PBE+D3(BJ) predicts that As2Sb2SeTe5 (Pm) has a unit-cell volume (10 atoms) of 284.1 Å³.